formula; space group; system; functional; remark; result
AlNi4Fe3; No. 139; -; PBEsol+DMFT at 600 K with a fixed double counting; -; "magnetic-ion share of the DMFT DOS at the gap edge where that share is smaller (0 if gapless or if a wide band sets the gap) 0.00 %; site-averaged persistent magnetic moment μ_Fe in DMFT 2.27 μ_B"
Ir3Fe; No. 221; double counting: fixed, bands: pbesol, kelvin: 600; PBEsol+DMFT at 600 K with a fixed double counting; -; magnetic-ion share of the DMFT DOS at the gap edge where that share is smaller (0 if gapless or if a wide band sets the gap) 0.00 %
ZnCo; No. 11; double counting: fixed, bands: r2scan, kelvin: 600; r²SCAN+DMFT at 600 K with a fixed double counting; -; magnetic-ion share of the DMFT DOS at the gap edge where that share is smaller (0 if gapless or if a wide band sets the gap) 0.00 %
Fe3MoY2; No. 194; double counting: fixed, bands: r2scan, kelvin: 600; r²SCAN+DMFT at 600 K with a fixed double counting; -; magnetic-ion share of the DMFT DOS at the gap edge where that share is smaller (0 if gapless or if a wide band sets the gap) 0.00 %
Ni8VAs2; No. 71; double counting: fixed, bands: pbesol, kelvin: 600; PBEsol+DMFT at 600 K with a fixed double counting; -; magnetic-ion share of the DMFT DOS at the gap edge where that share is smaller (0 if gapless or if a wide band sets the gap) 0.00 %
FeB-type manganese monoboride; No. 62; double counting: fixed, bands: r2scan, kelvin: 600; r²SCAN+DMFT at 600 K with a fixed double counting; -; magnetic-ion share of the DMFT DOS at the gap edge where that share is smaller (0 if gapless or if a wide band sets the gap) 0.00 %
Cr3P; I-4; -; r²SCAN+DMFT at 600 K with a fixed double counting; -; magnetic-ion share of the DMFT DOS at the gap edge where that share is smaller (0 if gapless or if a wide band sets the gap) 0.00 %
Fe15Mo2Tb2; No. 166; double counting: fixed, kelvin: 600; PBEsol+DMFT at 600 K with a fixed double counting; 4f levels left out; magnetic-ion share of the DMFT DOS at the gap edge where that share is smaller (0 if gapless or if a wide band sets the gap) 0.00 %
Fe7Mo2Ti4; No. 166; double counting: fixed, bands: pbesol, kelvin: 600; PBEsol+DMFT at 600 K with a fixed double counting; -; magnetic-ion share of the DMFT DOS at the gap edge where that share is smaller (0 if gapless or if a wide band sets the gap) 0.00 %
quadruple perovskite Mn4Cu3CaO12; -; double counting: following, kelvin: 600; PBEsol+DMFT at 600 K; -; magnetic-ion share of the DMFT DOS at the gap edge where that share is smaller (0 if gapless or if a wide band sets the gap) 46 %
Mn3Ti3Ge2Si; No. 189; double counting: fixed, kelvin: 600; PBEsol+DMFT at 600 K with a fixed double counting; -; magnetic-ion share of the DMFT DOS at the gap edge where that share is smaller (0 if gapless or if a wide band sets the gap) 0.00 %
VTi4N4; No. 87; -; PBEsol+DMFT at 600 K; -; magnetic-ion share of the DMFT DOS at the gap edge where that share is smaller (0 if gapless or if a wide band sets the gap) 0.00 %
Ni2Te3O8; C2/c; u: 7.0, double counting: following, bands: r2scan, kelvin: 600; r²SCAN+DMFT at 600 K with U = 7 eV; -; magnetic-ion share of the DMFT DOS at the gap edge where that share is smaller (0 if gapless or if a wide band sets the gap) 10 %
LaMnGa3; Pm-3m; double counting: fixed, bands: pbesol, kelvin: 600; PBEsol+DMFT at 600 K with a fixed double counting; -; magnetic-ion share of the DMFT DOS at the gap edge where that share is smaller (0 if gapless or if a wide band sets the gap) 0.00 %
GaCr2N MAX phase; -; double counting: fixed, bands: r2scan, kelvin: 600; r²SCAN+DMFT at 600 K with a fixed double counting; -; magnetic-ion share of the DMFT DOS at the gap edge where that share is smaller (0 if gapless or if a wide band sets the gap) 0.00 %
SnTi5Sb2; No. 140; u: 4.6, double counting: fixed, bands: r2scan, kelvin: 600; r²SCAN+DMFT at 600 K with U = 4.6 eV and a fixed double counting; -; magnetic-ion share of the DMFT DOS at the gap edge where that share is smaller (0 if gapless or if a wide band sets the gap) 0.00 %
BeRh5Sc2B2; No. 127; double counting: fixed, bands: pbesol, kelvin: 600; PBEsol+DMFT at 600 K with a fixed double counting; -; magnetic-ion share of the DMFT DOS at the gap edge where that share is smaller (0 if gapless or if a wide band sets the gap) 0.00 %
CuPd4Ni4; No. 139; double counting: fixed, bands: r2scan, kelvin: 600; r²SCAN+DMFT at 600 K with a fixed double counting; -; magnetic-ion share of the DMFT DOS at the gap edge where that share is smaller (0 if gapless or if a wide band sets the gap) 0.00 %
crednerite MnCuO2; -; double counting: following, kelvin: 600; r²SCAN+DMFT at 600 K; -; magnetic-ion share of the DMFT DOS at the gap edge where that share is smaller (0 if gapless or if a wide band sets the gap) 42 %
Mn3Ga2Al2; C2/m; -; r²SCAN+DMFT at 600 K with a fixed double counting; -; magnetic-ion share of the DMFT DOS at the gap edge where that share is smaller (0 if gapless or if a wide band sets the gap) 0.00 %
CrIn2S4; No. 74; -; PBEsol+DMFT at 600 K with a fixed double counting; -; "magnetic-ion share of the DMFT DOS at the gap edge where that share is smaller (0 if gapless or if a wide band sets the gap) 0.00 %; site-averaged persistent magnetic moment μ_Cr in DMFT 3.90 μ_B"
Ga3Co4Ge; No. 146; -; r²SCAN+DMFT at 600 K with a fixed double counting; -; "magnetic-ion share of the DMFT DOS at the gap edge where that share is smaller (0 if gapless or if a wide band sets the gap) 0.00 %; site-averaged persistent magnetic moment μ_Co in DMFT 0.29 μ_B"
NbTi4N4; No. 87; -; PBEsol+DMFT at 600 K; -; magnetic-ion share of the DMFT DOS at the gap edge where that share is smaller (0 if gapless or if a wide band sets the gap) 0.00 %
Mo6La4O19; No. 197; double counting: following, bands: r2scan, kelvin: 600; r²SCAN+DMFT at 600 K; -; magnetic-ion share of the DMFT DOS at the gap edge where that share is smaller (0 if gapless or if a wide band sets the gap) 0.00 %